MoS$_{2}$Se$_{4}$Te$_{2}$W$_{3}$ (space group P3m1, No. 156) | r2SCAN+rVV10 | band-gap shift per unit pressure: 5.3 meV/GPa | computed ∂E$_{g}$/∂(ln V): -0.20 eV | computed change in the smallest direct energy gap per unit volumetric strain: -1.53 eV | bulk modulus: 38.2 GPa
Na$_{2}$O$_{7}$W$_{2}$ (space group Cmc2$_{1}$, No. 36) | r²SCAN | band-gap shift per unit pressure: -9.3 meV/GPa | computed ∂E$_{g}$/∂(ln V): 0.69 eV | computed change in the smallest direct energy gap per unit volumetric strain: 0.05 eV | bulk modulus: 74.5 GPa
As$_{3}$SbSn$_{2}$Zn$_{2}$ (space group C2, No. 5) | r2SCAN+rVV10 | band-gap shift per unit pressure: 70.2 meV/GPa | computed ∂E$_{g}$/∂(ln V): -4.25 eV | computed change in the smallest direct energy gap per unit volumetric strain: -4.25 eV | bulk modulus: 60.5 GPa
CrV2O6 (space group Pc) | r2SCAN+U | band-gap shift per unit pressure: -20.0 meV/GPa | computed ∂E$_{g}$/∂(ln V): 3.40 eV | computed change in the smallest direct energy gap per unit volumetric strain: 3.08 eV | logarithmic volume derivative of the magnetic moment: 0.12 | bulk modulus: 170 GPa
Y4N2S3 (space group C2/m) | r²SCAN | band-gap shift per unit pressure: -40.5 meV/GPa | computed ∂E$_{g}$/∂(ln V): 3.37 eV | computed change in the smallest direct energy gap per unit volumetric strain: 3.70 eV | bulk modulus: 83.2 GPa
BaNd2PtO5 (space group P4/mbm) | r²SCAN (remark: 4f levels left out) | band-gap shift per unit pressure: 7.2 meV/GPa | computed ∂E$_{g}$/∂(ln V): -0.98 eV | computed change in the smallest direct energy gap per unit volumetric strain: -1.64 eV | bulk modulus: 136 GPa
double perovskite La$_{2}$LiMoO$_{6}$ | r2SCAN+U | band-gap shift per unit pressure: -20.7 meV/GPa | computed ∂E$_{g}$/∂(ln V): 2.03 eV | computed change in the smallest direct energy gap per unit volumetric strain: 1.24 eV | logarithmic volume derivative of the magnetic moment: 0.52 | bulk modulus: 98.2 GPa
Ca$_{2}$N$_{2}$Zn (space group I4/mmm, No. 139) | r²SCAN | band-gap shift per unit pressure: -26.2 meV/GPa | computed ∂E$_{g}$/∂(ln V): 2.26 eV | computed change in the smallest direct energy gap per unit volumetric strain: -0.79 eV | bulk modulus: 86.6 GPa
Cl$_{9}$InLiNb$_{3}$ (space group P$\bar{1}$, No. 2) | r²SCAN | band-gap shift per unit pressure: -24.3 meV/GPa | computed ∂E$_{g}$/∂(ln V): 0.51 eV | computed change in the smallest direct energy gap per unit volumetric strain: 0.22 eV | bulk modulus: 21.1 GPa
Al$_{11}$LaMnO$_{19}$ (space group P6$_{3}$mc, No. 186) | r2SCAN+U | band-gap shift per unit pressure: 14.3 meV/GPa | computed ∂E$_{g}$/∂(ln V): -2.91 eV | computed change in the smallest direct energy gap per unit volumetric strain: -2.91 eV | logarithmic volume derivative of the magnetic moment: 0.02 | bulk modulus: 204 GPa
Mg2GeSe4 (space group I-42m) | r2SCAN+rVV10 | band-gap shift per unit pressure: -24.1 meV/GPa | computed ∂E$_{g}$/∂(ln V): 0.77 eV | bulk modulus: 32.0 GPa
Pd$_{3}$S$_{8}$Ta$_{2}$ (space group Pbam, No. 55) | r²SCAN | band-gap shift per unit pressure: -97.0 meV/GPa | computed ∂E$_{g}$/∂(ln V): 2.27 eV | computed change in the smallest direct energy gap per unit volumetric strain: 1.59 eV | bulk modulus: 23.4 GPa
C5H9DyN2O8 (space group C222_1, orthorhombic) | r2SCAN+rVV10 (remark: 4f levels left out) | band-gap shift per unit pressure: -19.4 meV/GPa | computed ∂E$_{g}$/∂(ln V): 0.82 eV | computed change in the smallest direct energy gap per unit volumetric strain: 0.48 eV | bulk modulus: 42.1 GPa
Cd2CP2O6Cl2·5H2O (space group P-1) | r2SCAN+rVV10 | band-gap shift per unit pressure: 49.5 meV/GPa | computed ∂E$_{g}$/∂(ln V): -1.37 eV | computed change in the smallest direct energy gap per unit volumetric strain: -1.99 eV | bulk modulus: 27.7 GPa
Cu$_{11}$Mg$_{4}$O$_{15}$ (space group Pm, No. 6) | r²SCAN | band-gap shift per unit pressure: -13.6 meV/GPa | computed ∂E$_{g}$/∂(ln V): 1.32 eV | computed change in the smallest direct energy gap per unit volumetric strain: 1.70 eV | logarithmic volume derivative of the magnetic moment: 0.15 | bulk modulus: 96.6 GPa
Cu2NiGeO4 (space group P2/m) | r2SCAN+U | band-gap shift per unit pressure: 21.4 meV/GPa | computed ∂E$_{g}$/∂(ln V): -3.44 eV | computed change in the smallest direct energy gap per unit volumetric strain: -3.85 eV | logarithmic volume derivative of the magnetic moment: 0.02 | bulk modulus: 161 GPa
F$_{5}$IrSr (space group C2/c, No. 15) | r²SCAN | band-gap shift per unit pressure: 40.3 meV/GPa | computed ∂E$_{g}$/∂(ln V): -2.73 eV | computed change in the smallest direct energy gap per unit volumetric strain: -2.73 eV | bulk modulus: 67.9 GPa
Cu2In2SiS6 (space group Cc) | r²SCAN | band-gap shift per unit pressure: 6.7 meV/GPa | computed ∂E$_{g}$/∂(ln V): -0.32 eV | computed change in the smallest direct energy gap per unit volumetric strain: -0.32 eV | bulk modulus: 48.0 GPa
Ba3SiI2 (space group Fddd) | r2SCAN+rVV10 | band-gap shift per unit pressure: -86.0 meV/GPa | computed ∂E$_{g}$/∂(ln V): 1.92 eV | computed change in the smallest direct energy gap per unit volumetric strain: 1.79 eV | bulk modulus: 22.3 GPa
CrPSe$_{4}$ (space group P$\bar{1}$, No. 2) | r2SCAN+rVV10 | band-gap shift per unit pressure: -93.1 meV/GPa | computed ∂E$_{g}$/∂(ln V): 1.38 eV | computed change in the smallest direct energy gap per unit volumetric strain: 3.02 eV | logarithmic volume derivative of the magnetic moment: 0.07 | bulk modulus: 14.9 GPa
SnGeO3 (space group P21/c) | r2SCAN+rVV10 | band-gap shift per unit pressure: -149 meV/GPa | computed ∂E$_{g}$/∂(ln V): 1.87 eV | computed change in the smallest direct energy gap per unit volumetric strain: 1.98 eV | bulk modulus: 12.6 GPa
PdS$_{6}$Ti$_{2}$ (space group P$\bar{1}$, No. 2) | r2SCAN+rVV10 | band-gap shift per unit pressure: -5.3 meV/GPa | computed ∂E$_{g}$/∂(ln V): 0.14 eV | computed change in the smallest direct energy gap per unit volumetric strain: 0.52 eV | bulk modulus: 26.7 GPa
arsenopyrite-type RuSbTe | r²SCAN | band-gap shift per unit pressure: 9.9 meV/GPa | computed ∂E$_{g}$/∂(ln V): -1.16 eV | computed change in the smallest direct energy gap per unit volumetric strain: -0.86 eV | bulk modulus: 118 GPa
Mg$_{3}$(PO$_{4}$)$_{2}$·8H$_{2}$O (space group C2/m, No. 12) | r2SCAN+rVV10 | band-gap shift per unit pressure: 125 meV/GPa | computed ∂E$_{g}$/∂(ln V): -5.92 eV | computed change in the smallest direct energy gap per unit volumetric strain: -5.92 eV | bulk modulus: 47.3 GPa